Simulation summary

AlAgSiO₄ (space group I4̄), conduction electrons / HSE06 + SOC / S at carrier concentration 1e+18 cm⁻³ and T = 900 K: -539 uV/K / S at carrier concentration 1e+19 cm⁻³ and T = 900 K: -342 uV/K / S at carrier concentration 1e+20 cm⁻³ and T = 900 K: -159 uV/K
ordered ZnSe₀.₅S₀.₅ (space group R3m), conduction electrons / HSE06 + SOC / S at carrier concentration 1e+18 cm⁻³ and T = 900 K: -415 uV/K / S at carrier concentration 1e+19 cm⁻³ and T = 900 K: -225 uV/K / S at carrier concentration 1e+20 cm⁻³ and T = 900 K: -80 uV/K
AgMgSb (space group F4̄3m), holes / r2SCAN + SOC (remark: The undoped crystal's own electrons and holes change the coefficient by 10 μV/K or more up to 10²¹ per cm³ at 300 K, up to 10²¹ at 600 K and up to 10²¹ at 900 K, and the second set's often at heavier doping and lower temperature too. Those values hang on the overlap, and on giving electrons and holes the same relaxation time. r2SCAN can close a real gap. HSE06 gives these bands no gap) / S at carrier concentration 1e+18 cm⁻³ and T = 900 K: 0 uV/K / S at carrier concentration 1e+19 cm⁻³ and T = 900 K: 0 uV/K / S at carrier concentration 1e+20 cm⁻³ and T = 900 K: 3 uV/K / S at carrier concentration 1e+21 cm⁻³ and T = 900 K: 23 uV/K
titanite-type CaGe₂O₅ (space group C2/c), conduction electrons / r2SCAN + SOC / S at carrier concentration 1e+18 cm⁻³ and T = 900 K: -506 uV/K / S at carrier concentration 1e+19 cm⁻³ and T = 900 K: -310 uV/K / S at carrier concentration 1e+20 cm⁻³ and T = 900 K: -134 uV/K
PbCaO₃ (space group Pnma), holes / r2SCAN + SOC (remark: The undoped crystal's own electrons and holes change the coefficient by 10 μV/K or more up to 10¹⁸ per cm³ at 900 K, and the second set's often at heavier doping and lower temperature too. Those values hang on the gap, and on giving electrons and holes the same relaxation time. r2SCAN usually makes a gap too narrow. HSE06 gives these bands a gap of 1.70 eV) / S at carrier concentration 1e+18 cm⁻³ and T = 900 K: 725 uV/K / S at carrier concentration 1e+19 cm⁻³ and T = 900 K: 606 uV/K / S at carrier concentration 1e+20 cm⁻³ and T = 900 K: 409 uV/K / S at carrier concentration 1e+21 cm⁻³ and T = 900 K: 215 uV/K
In₂CaS₄ (space group Cccm), holes / HSE06 + SOC / S at carrier concentration 1e+18 cm⁻³ and T = 900 K: 729 uV/K / S at carrier concentration 1e+19 cm⁻³ and T = 900 K: 531 uV/K / S at carrier concentration 1e+20 cm⁻³ and T = 900 K: 334 uV/K / S at carrier concentration 1e+21 cm⁻³ and T = 900 K: 153 uV/K
Bi3SbSe6 (space group P21/m), electrons / HSE06 + SOC / S at carrier concentration 1e+18 cm⁻³ and T = 900 K: -413 uV/K / S at carrier concentration 1e+19 cm⁻³ and T = 900 K: -380 uV/K / S at carrier concentration 1e+20 cm⁻³ and T = 900 K: -193 uV/K / S at carrier concentration 1e+21 cm⁻³ and T = 900 K: -63 uV/K
beta-V₂Zn₂O₇, conduction electrons / r2SCAN + SOC / S at carrier concentration 1e+18 cm⁻³ and T = 900 K: -831 uV/K / S at carrier concentration 1e+19 cm⁻³ and T = 900 K: -633 uV/K / S at carrier concentration 1e+20 cm⁻³ and T = 900 K: -435 uV/K / S at carrier concentration 1e+21 cm⁻³ and T = 900 K: -240 uV/K
Mg3CdO4 (space group Pmmm), holes / r2SCAN + SOC / S at carrier concentration 1e+18 cm⁻³ and T = 900 K: 732 uV/K / S at carrier concentration 1e+19 cm⁻³ and T = 900 K: 533 uV/K / S at carrier concentration 1e+20 cm⁻³ and T = 900 K: 336 uV/K / S at carrier concentration 1e+21 cm⁻³ and T = 900 K: 154 uV/K
farringtonite Mg₃P₂O₈, conduction electrons / HSE06 + SOC / S at carrier concentration 1e+18 cm⁻³ and T = 900 K: -548 uV/K / S at carrier concentration 1e+19 cm⁻³ and T = 900 K: -351 uV/K / S at carrier concentration 1e+20 cm⁻³ and T = 900 K: -167 uV/K
eulytite (Bi₄Si₃O₁₂), conduction electrons / HSE06 + SOC / S at carrier concentration 1e+18 cm⁻³ and T = 900 K: -788 uV/K / S at carrier concentration 1e+19 cm⁻³ and T = 900 K: -589 uV/K / S at carrier concentration 1e+20 cm⁻³ and T = 900 K: -391 uV/K / S at carrier concentration 1e+21 cm⁻³ and T = 900 K: -192 uV/K
Be(H2PO2)2 (space group P41212), electrons / r2SCAN + SOC / S at carrier concentration 1e+18 cm⁻³ and T = 900 K: -812 uV/K / S at carrier concentration 1e+19 cm⁻³ and T = 900 K: -614 uV/K / S at carrier concentration 1e+20 cm⁻³ and T = 900 K: -415 uV/K / S at carrier concentration 1e+21 cm⁻³ and T = 900 K: -218 uV/K
MgCa₄F₁₀ (space group I4/m), holes / HSE06 + SOC / S at carrier concentration 1e+18 cm⁻³ and T = 900 K: 871 uV/K / S at carrier concentration 1e+19 cm⁻³ and T = 900 K: 673 uV/K / S at carrier concentration 1e+20 cm⁻³ and T = 900 K: 475 uV/K / S at carrier concentration 1e+21 cm⁻³ and T = 900 K: 279 uV/K
AgSnSbS4 (space group Imma), holes / HSE06 + SOC / S at carrier concentration 1e+18 cm⁻³ and T = 900 K: -150 uV/K / S at carrier concentration 1e+19 cm⁻³ and T = 900 K: -24 uV/K / S at carrier concentration 1e+20 cm⁻³ and T = 900 K: 338 uV/K / S at carrier concentration 1e+21 cm⁻³ and T = 900 K: 179 uV/K
Y₂SrS₄ (space group Pnma), holes / HSE06 + SOC / S at carrier concentration 1e+18 cm⁻³ and T = 900 K: 672 uV/K / S at carrier concentration 1e+19 cm⁻³ and T = 900 K: 474 uV/K / S at carrier concentration 1e+20 cm⁻³ and T = 900 K: 282 uV/K / S at carrier concentration 1e+21 cm⁻³ and T = 900 K: 123 uV/K
ZrY₂O₅ (space group Pnma), holes / r2SCAN + SOC / S at carrier concentration 1e+18 cm⁻³ and T = 900 K: 759 uV/K / S at carrier concentration 1e+19 cm⁻³ and T = 900 K: 561 uV/K / S at carrier concentration 1e+20 cm⁻³ and T = 900 K: 365 uV/K / S at carrier concentration 1e+21 cm⁻³ and T = 900 K: 182 uV/K
ZnCd₂Hg₂Se₅ (space group I4̄m2), holes / r2SCAN + SOC (remark: The undoped crystal's own electrons and holes change the coefficient by 10 μV/K or more up to 10¹⁹ per cm³ at 600 K and up to 10²⁰ at 900 K, and the second set's often at heavier doping and lower temperature too. Those values, of which some even have their sign reversed, hang on the gap, and on giving electrons and holes the same relaxation time. r2SCAN usually makes a gap too narrow. HSE06 gives these bands a gap of 0.68 eV) / S at carrier concentration 1e+18 cm⁻³ and T = 900 K: -128 uV/K / S at carrier concentration 1e+19 cm⁻³ and T = 900 K: 63 uV/K / S at carrier concentration 1e+20 cm⁻³ and T = 900 K: 265 uV/K / S at carrier concentration 1e+21 cm⁻³ and T = 900 K: 118 uV/K
ordered SnTe₀.₂Se₀.₈ (space group C2/m), conduction electrons / r2SCAN + SOC (remark: The undoped crystal's own electrons and holes change the coefficient by 10 μV/K or more up to 10¹⁸ per cm³ at 300 K, up to 10¹⁹ at 600 K and up to 10²⁰ at 900 K, and the second set's often at heavier doping and lower temperature too. Those values hang on the gap, and on giving electrons and holes the same relaxation time. r2SCAN usually makes a gap too narrow. HSE06 gives these bands a gap of 0.14 eV) / S at carrier concentration 1e+18 cm⁻³ and T = 900 K: -3 uV/K / S at carrier concentration 1e+19 cm⁻³ and T = 900 K: -32 uV/K / S at carrier concentration 1e+20 cm⁻³ and T = 900 K: -166 uV/K / S at carrier concentration 1e+21 cm⁻³ and T = 900 K: -83 uV/K
CrAl₆Sr₄O₁₆ (space group I4̄m2), holes / HSE06 + SOC / S at carrier concentration 1e+18 cm⁻³ and T = 900 K: 706 uV/K / S at carrier concentration 1e+19 cm⁻³ and T = 900 K: 508 uV/K / S at carrier concentration 1e+20 cm⁻³ and T = 900 K: 311 uV/K / S at carrier concentration 1e+21 cm⁻³ and T = 900 K: 124 uV/K
GaInCuAgTe₄ (space group I4̄), holes / HSE06 + SOC / S at carrier concentration 1e+18 cm⁻³ and T = 900 K: 580 uV/K / S at carrier concentration 1e+19 cm⁻³ and T = 900 K: 398 uV/K / S at carrier concentration 1e+20 cm⁻³ and T = 900 K: 213 uV/K / S at carrier concentration 1e+21 cm⁻³ and T = 900 K: 84 uV/K
HfSnO4 (space group Cmmm), electrons / r2SCAN + SOC / S at carrier concentration 1e+18 cm⁻³ and T = 900 K: -510 uV/K / S at carrier concentration 1e+19 cm⁻³ and T = 900 K: -314 uV/K / S at carrier concentration 1e+20 cm⁻³ and T = 900 K: -138 uV/K
InAl₃B₄O₁₂ (space group R32), holes / r2SCAN + SOC (remark: The holes are so heavy that they may hop rather than move in bands, which the calculation assumes) / S at carrier concentration 1e+18 cm⁻³ and T = 900 K: 872 uV/K / S at carrier concentration 1e+19 cm⁻³ and T = 900 K: 673 uV/K / S at carrier concentration 1e+20 cm⁻³ and T = 900 K: 475 uV/K / S at carrier concentration 1e+21 cm⁻³ and T = 900 K: 276 uV/K
PdYAs (space group Pnma), conduction electrons / HSE06 + SOC / S at carrier concentration 1e+18 cm⁻³ and T = 900 K: -13 uV/K / S at carrier concentration 1e+19 cm⁻³ and T = 900 K: -23 uV/K / S at carrier concentration 1e+20 cm⁻³ and T = 900 K: -106 uV/K / S at carrier concentration 1e+21 cm⁻³ and T = 900 K: -102 uV/K
Ti₂Ba₃O₇ (space group Fmm2), holes / r2SCAN + SOC (remark: The holes are so heavy that they may hop rather than move in bands, which the calculation assumes) / S at carrier concentration 1e+18 cm⁻³ and T = 900 K: 874 uV/K / S at carrier concentration 1e+19 cm⁻³ and T = 900 K: 675 uV/K / S at carrier concentration 1e+20 cm⁻³ and T = 900 K: 477 uV/K / S at carrier concentration 1e+21 cm⁻³ and T = 900 K: 278 uV/K
Ca₄Sb₂Te (space group I4̄2d), conduction electrons / HSE06 + SOC / S at carrier concentration 1e+18 cm⁻³ and T = 900 K: -792 uV/K / S at carrier concentration 1e+19 cm⁻³ and T = 900 K: -594 uV/K / S at carrier concentration 1e+20 cm⁻³ and T = 900 K: -396 uV/K / S at carrier concentration 1e+21 cm⁻³ and T = 900 K: -202 uV/K
RbNa2BO3 (space group Pmmn), holes / r2SCAN + SOC / S at carrier concentration 1e+18 cm⁻³ and T = 900 K: 796 uV/K / S at carrier concentration 1e+19 cm⁻³ and T = 900 K: 598 uV/K / S at carrier concentration 1e+20 cm⁻³ and T = 900 K: 400 uV/K / S at carrier concentration 1e+21 cm⁻³ and T = 900 K: 206 uV/K
CaB₂O₆H₄ (space group C2/c), conduction electrons / HSE06 + SOC / S at carrier concentration 1e+18 cm⁻³ and T = 900 K: -560 uV/K / S at carrier concentration 1e+19 cm⁻³ and T = 900 K: -363 uV/K / S at carrier concentration 1e+20 cm⁻³ and T = 900 K: -178 uV/K
PtSe₄ (space group P2₁/c), holes / r2SCAN + SOC (remark: The undoped crystal's own electrons and holes change the coefficient by 10 μV/K or more up to 10²¹ per cm³ at 300 K, up to 10²¹ at 600 K and up to 10²¹ at 900 K, and the second set's often at heavier doping and lower temperature too. Those values, of which some even have their sign reversed, hang on the overlap, and on giving electrons and holes the same relaxation time. r2SCAN can close a real gap. HSE06 gives these bands no gap) / S at carrier concentration 1e+18 cm⁻³ and T = 900 K: -13 uV/K / S at carrier concentration 1e+19 cm⁻³ and T = 900 K: -12 uV/K / S at carrier concentration 1e+20 cm⁻³ and T = 900 K: -10 uV/K / S at carrier concentration 1e+21 cm⁻³ and T = 900 K: 19 uV/K
pyrochlore In₂Pt₂O₇, conduction electrons / r2SCAN + SOC / S at carrier concentration 1e+18 cm⁻³ and T = 900 K: -869 uV/K / S at carrier concentration 1e+19 cm⁻³ and T = 900 K: -671 uV/K / S at carrier concentration 1e+20 cm⁻³ and T = 900 K: -473 uV/K / S at carrier concentration 1e+21 cm⁻³ and T = 900 K: -278 uV/K
Li5TaO5 (space group C2/m), holes / HSE06 + SOC / S at carrier concentration 1e+18 cm⁻³ and T = 900 K: 860 uV/K / S at carrier concentration 1e+19 cm⁻³ and T = 900 K: 661 uV/K / S at carrier concentration 1e+20 cm⁻³ and T = 900 K: 463 uV/K / S at carrier concentration 1e+21 cm⁻³ and T = 900 K: 267 uV/K
CuAlTe2 (space group Pm), holes / r2SCAN + SOC (remark: The undoped crystal's own electrons and holes change the coefficient by 10 μV/K or more up to 10¹⁸ per cm³ at 900 K, and the second set's often at heavier doping and lower temperature too. Those values hang on the gap, and on giving electrons and holes the same relaxation time. r2SCAN usually makes a gap too narrow. HSE06 gives these bands a gap of 1.30 eV) / S at carrier concentration 1e+18 cm⁻³ and T = 900 K: 558 uV/K / S at carrier concentration 1e+19 cm⁻³ and T = 900 K: 432 uV/K / S at carrier concentration 1e+20 cm⁻³ and T = 900 K: 252 uV/K / S at carrier concentration 1e+21 cm⁻³ and T = 900 K: 124 uV/K
ZnBeGe₂As₄ (space group I4̄), conduction electrons / HSE06 + SOC / S at carrier concentration 1e+18 cm⁻³ and T = 900 K: -616 uV/K / S at carrier concentration 1e+19 cm⁻³ and T = 900 K: -422 uV/K / S at carrier concentration 1e+20 cm⁻³ and T = 900 K: -251 uV/K / S at carrier concentration 1e+21 cm⁻³ and T = 900 K: -131 uV/K